We ran rVV10 on ZrSn2Se6 (No. 148) (constrained to the TiSn2Se6 lattice) and found that its lowest optical phonon frequency at Γ (imaginary shown as negative) is 11.38 cm^-1. When Si3C (No. 12) (-0.75% biaxial strain parallel to (001)) is calculated with PBEsol, the lowest optical phonon frequency at Γ (imaginary shown as negative) is -58.19 cm^-1. We ran PET-OMat-S (machine-learned potential) on Mg2LaInSi (No. 107) and found that its lowest optical phonon frequency at Γ (imaginary shown as negative) is 91.44 cm^-1. When Li3Ti3Ir3SnSi2 (No. 44) ((100) in-plane biaxial strain of +2.25%, no out-of-plane cell relaxation) is calculated with HSE06, the lowest optical phonon frequency at Γ (imaginary shown as negative) is 99.29 cm^-1. When Ti3Sn (Pm-3m) is calculated with r2SCAN, the lowest optical phonon frequency at Γ (imaginary shown as negative) is 161.8 cm^-1. We ran PET-OMat-S (machine-learned potential) on V3Mo5 (No. 229) and found that its lowest optical phonon frequency at Γ (imaginary shown as negative) is 179.3 cm^-1. When WCo5 (P-62m) (on the lattice of CuCo5) is calculated with PBEsol, the lowest optical phonon frequency at Γ (imaginary shown as negative) is 154.9 cm^-1. When MgZn4Se3Te2 (No. 160) (-2% biaxial strain parallel to (0001)) is calculated with r2SCAN, the lowest optical phonon frequency at Γ (imaginary shown as negative) is 27.41 cm^-1. When Hf2MoPd (No. 123) is calculated with HSE06, the lowest optical phonon frequency at Γ (imaginary shown as negative) is 68.31 cm^-1. When Sn3Si2 (No. 166) is calculated with PET-OMat-S (machine-learned potential), the lowest optical phonon frequency at Γ (imaginary shown as negative) is 32.02 cm^-1. When chalcopyrite CuAlSe2 (under uniaxial strain of +2.25% in the [110] direction) is calculated with r2SCAN, the lowest optical phonon frequency at Γ (imaginary shown as negative) is 63.01 cm^-1. When Pb2ZnO2Cl2 (No. 12) is calculated with r2SCAN+rVV10, the lowest optical phonon frequency at Γ (imaginary shown as negative) is 62.02 cm^-1. When Pb2SiGe3 (Cm) (on the lattice of Sn2SiGe3) is calculated with r2SCAN, the lowest optical phonon frequency at Γ (imaginary shown as negative) is 37.10 cm^-1. When Sr4Zn3Si (No. 25) is calculated with PET-MAD-S 1.6 (machine-learned potential), the lowest optical phonon frequency at Γ (imaginary shown as negative) is 53.27 cm^-1. We ran PBEsol on K4H2ClBr (No. 10) (-3% biaxial strain parallel to (001)) and found that its lowest optical phonon frequency at Γ (imaginary shown as negative) is 55.91 cm^-1. When SnHfO3 (No. 11) is calculated with PBEsol, the lowest optical phonon frequency at Γ (imaginary shown as negative) is 72.00 cm^-1, the ⟨ε∞⟩ is 6.293, the lattice thermal conductivity (κxx + κyy + κzz)/3 at 300 K is 7.152 W m-1 K-1, the isotropic average of the lattice thermal conductivity tensor at 300 K in the absence of isotopic disorder is 7.222 W m-1 K-1 and the static refractive index n(0) averaged over directions is 2.509.